{"formula": "barium vanadium oxide BaV3O8", "sg": "No. 2", "case": "calculated at 600 K", "xc": "r2SCAN+U", "frequency below which phonons contribute 50% of κ_L [1/cm]": 52, "frequency below which phonons contribute 90% of κ_L [1/cm]": 390}
{"formula": "CdSnSbP", "sg": "No. 24", "case": "calculated at 600 K", "xc": "r2SCAN+rVV10", "cubic anharmonic force as a percentage of the harmonic force at classical thermal displacements": 27, "percent of heat-carrying phonon scattering due to four-phonon processes": 28, "percentage of lattice thermal conductivity from wave-like tunnelling": 4}
{"formula": "yttrium chromium oxide Y3CrO6", "sg": "No. 148", "xc": "r2SCAN+U", "electron effective mass [m_0]": 6.20}
{"formula": "LaRhCuGaSn", "sg": "P4/nmm", "xc": "r2SCAN meta-GGA", "imaginary part of the dielectric constant due to interband transitions at 3 eV": 8.7, "imaginary part of the dielectric constant due to interband transitions at 5 eV": 6.9}
{"formula": "WTeS on MoTeS", "xc": "r2SCAN+rVV10", "interlayer binding energy [meV/Å^2]": 17.8, "interlayer distance [Å]": 3.31, "interlayer dipole step [eV]": -0.0629}
{"formula": "lithium tantalum nitride LiTaN2", "sg": "No. 122", "xc": "DFT (PBEsol)", "incompressibility [GPa]": 79}
{"formula": "tantalum vanadium cobalt carbide Ta2V4Co3C3", "sg": "No. 15", "xc": "r2SCAN meta-GGA", "5d-projected electron count per Ta site in the occupied bands": 3.9, "occupied Ta 5d band center relative to the Fermi level [eV]": -3.20, "3d-projected electron count per V site in the occupied bands": 3.9, "occupied V 3d band center relative to the Fermi level [eV]": -2.88, "3d-projected electron count per Co site in the occupied bands": 7.7, "occupied Co 3d band center relative to the Fermi level [eV]": -2.67}
{"formula": "potassium nickel selenide K2Ni3Se4", "sg": "No. 70", "case": "(010) face, t_film = 10.4 Å", "xc": "vdW-DF2", "E_vac − E_F [eV]": 4.42}
{"formula": "BiSbTe2S(0001) slab", "sg": "No. 160", "xc": "r2SCAN+rVV10", "E_surf [J m⁻²]": 0.16}
{"formula": "Fe2Co2Ni5", "sg": "C2/m", "xc": "r2SCAN meta-GGA", "magnetization M [μ_B/atom]": 1.46}
{"formula": "La4FeSb2S10", "sg": "No. 57", "xc": "r2SCAN shifted to the HSE06 gap", "theoretical E_onset − E_g [eV]": 0.00, "optical absorption edge at 10 μm⁻¹ (direct transitions only) [eV]": 2.07, "maximum theoretical PV efficiency for a 0.5-micrometer-thick absorber (direct absorption only) [%]": 20.1}
{"formula": "ramsdellite-type TiO2", "case": "(100) plane strained biaxially by +2.4%", "expt.": "unstrained TiO2 (anatase, I41/amd): refractive index 2.55 (visible); unstrained TiO2 (rutile, P42/mnm): electronic permittivity 7.33 (low temperature)", "xc": "DFT (PBEsol)", "lowest zone-center optical phonon frequency (negative if imaginary) [1/cm]": 46.31, "mean clamped-ion dielectric constant": 6.291, "isotropically averaged refractive index n(λ → ∞)": 2.508}